DFT results

| compound | symmetry | theory | result |
|---|---|---|---|
| HoGa$_3$ | P6$_3$/mmc, no. 194 | DFT-r2SCAN | cell volume 298.6 Å³; number of atoms in the cell 16; volume per atom 18.66 Å³ |
| Co$_4$PdNi | Cm, no. 8 | EAM (force field) | unit cell volume 142.2 Å³; number of formula units Z 2 |
| Sc$_5$Zr | P-62m, no. 189 | DFT-r2SCAN | cell volume V (Z = 1) 146.9 Å³ |
| In$_2$GeS | I-42d, no. 122 | r²SCAN+rVV10 | conventional cell volume 438.4 Å³; number of atoms in the cell 16; volume per atom 27.40 Å³ |
| W16O43Cl10 | P2 | DFT-r2SCAN | unit cell volume 1484 Å³; number of atoms in the cell 69 |
| Li$_2$ThBi$_2$ | P-3m1, no. 164 | DFT-HSE06 | cell volume V (Z = 1) 140.9 Å³ |
| ZnB2I8 | P-3m1 | PBE+D3(BJ) | volume of the conventional unit cell (11 atoms) 420.7 Å³ |
| PdAuAgIn | P4$_2$/mmc, no. 131 | DFT-PBEsol | unit cell volume (Z = 2) 135.6 Å³ |
| NiAs-type iron(II) telluride | - | PET-OMat-S (machine-learned potential) | volume of the unit cell (4 atoms) 76.26 Å³ |
| MnAuSe$_2$ | R-3m, no. 166 | DFT-r2SCAN | cell volume (hexagonal axes, 12 atoms) 279.2 Å³ |
| hcp iridium | P6$_3$/mmc, no. 194 | vdW-DF3-opt1 | conventional cell volume 28.61 Å³; number of atoms in the cell 2 |
| CuMo2SbO8 | C2/c | DFT-r2SCAN | volume of the unit cell (48 atoms) 585.1 Å³ |